DFT results

With DFT (r2SCAN), we obtain for the (10-11) rhombohedral YZnPO surface (R-3m) (Zn termination above P and O) an outer atoms move out from slab middle (Zn) of -0.86 Å.

Calculations on the (0 1 0) orthorhombic Dy3Fe2Si3 surface (Cmcm) (2 Dy termination above 2 Si) with DFT (r2SCAN) yield an outer atoms move out from slab middle (Dy) of -0.14 Å.

Calculations on the (0 1 1) orthorhombic Y2AlSi2 surface (Immm) (YSi termination above Al) with DFT (r2SCAN) yield an outer atoms move out from slab middle (Si) of 0.02 Å and an outer atoms move out from slab middle (Y) of 0.01 Å.

Calculations on the (1 1 0) tetragonal Ca3BN3 surface (P4/mmm) (Ca3BN3 termination above Ca3BN3) with DFT (r2SCAN) yield an outer atoms move out from slab middle (B) of 0.00 Å and an outer atoms move out from slab middle (N) of -0.06 Å.

Calculations on the (1 1 0) triclinic Ge2O3F2 surface (P-1) (a half layer of F termination above GeF) with DFT (r2SCAN) yield an outer atoms move out from slab middle (F) of 0.82 Å.

With r2SCAN+rVV10, we obtain for the (0 1 0) monoclinic lithium tetrabromogallate surface (P21/c) (Li termination above Br) an outer atoms move out from slab middle (Li) of -1.25 Å.

With DFT (r2SCAN), we obtain for the (0 1 1) orthorhombic SrRhPt surface (Imma) (a half layer of Pt termination above Sr) an outer atoms move out from slab middle (Pt) of -0.16 Å.

With DFT (r2SCAN), we obtain for the (0 0 1) orthorhombic cesium perrhenate surface (O termination above O and Re) an outer atoms move out from slab middle (O) of -0.06 Å.

With r2SCAN+rVV10, we obtain for the (0 1 0) triclinic C10H18Cu2N4O10 surface (P-1) (a half layer of H termination above a half layer of H and O) an outer atoms move out from slab middle (H) of -0.51 Å.

Calculations on the (0 1 0) monoclinic BaB2S4 surface (Cc) (S termination above Ba) with DFT (r2SCAN) yield an outer atoms move out from slab middle (S) of -0.11 Å.

Calculations on the (1 0 1) germanium-III surface (Ge termination above 2 Ge) with DFT (r2SCAN) yield an outer atoms move out from slab middle (Ge) of 0.27 Å.

With DFT (r2SCAN), we obtain for the (11-20) surface of SiP2O7 (P63/m) (ending in half a plane of O over half a plane of O and O) an outer atoms move out from slab middle (O) of 0.15 Å.

Calculations on the (0 1 0) monoclinic BaMnFeF7 surface (P21/c) (F termination above F) with r2SCAN+U yield an outer atoms move out from slab middle (F) of -0.10 Å.

Calculations on the (100) surface of B2 ScIr (Pm-3m) (ending in half a plane of Ir over Sc) with DFT (r2SCAN) yield an outer atoms move out from slab middle (Ir) of -0.30 Å.

Calculations on the (0 0 1) monoclinic AgAl(SO4)2 surface (C2/m) (a half layer of Ag termination above O) with DFT (r2SCAN) yield an outer atoms move out from slab middle (Ag) of -0.25 Å.

Calculations on the (1 1 0) cubic Ti3TaN surface (Pm-3m) (a half layer of Ti termination above TiTaN) with DFT (r2SCAN) yield an outer atoms move out from slab middle (Ti) of -0.33 Å.

Calculations on the (110) surface of Ni2TiO4 (Fd-3m) (ending in half a plane of NiO2 over NiTiO2) with r2SCAN+U yield an outer atoms move out from slab middle (Ni) of -0.42 Å and an outer atoms move out from slab middle (O) of -0.43 Å.

Calculations on the (10-10) surface of Nb2CP (P63/mmc) (ending in P (out of Nb2P) over 2 Nb (out of Nb2P) and 2 C) with DFT (r2SCAN) yield an outer atoms move out from slab middle (P) of 0.01 Å.

Calculations on the (1 0 1) surface of tetragonal potassium μ-oxo-bis(pentachlororuthenate(IV)) (I4/mmm) (a half layer of K termination above 2 Cl) with r2SCAN+rVV10 yield an outer atoms move out from slab middle (K) of -0.13 Å.

Calculations on the (11-20) hexagonal Ba3Ir(CN)3 surface (P63/m) (N (out of BaN) termination above Ba, N, C, Ba (out of BaN) and BaCN) with DFT (r2SCAN) yield an outer atoms move out from slab middle (N) of -0.01 Å.

Calculations on the (0001) hexagonal carbon surface (P63/mmc) (C termination above C and C) with r2SCAN+rVV10 yield an outer atoms move out from slab middle (C) of 0.00 Å.

Calculations on the (0 0 1) monoclinic titanium(IV) carbonate surface (P21/c) (a half layer of O termination above C, 2 O, Ti, 2 O, C and 2 O) with DFT (r2SCAN) yield an outer atoms move out from slab middle (O) of -0.19 Å.

Calculations on the (1 0 0) orthorhombic LaMoO4 surface (Cmcm) (LaMoO4 termination above LaMoO4) with r2SCAN+U yield an outer atoms move out from slab middle (Mo) of -0.28 Å and an outer atoms move out from slab middle (La) of -0.15 Å.

With DFT (r2SCAN), we obtain for the (1 0 0) orthorhombic TbAl4 surface (Imma) (TbAl4 termination above TbAl4) an outer atoms move out from slab middle (Tb) of -0.04 Å.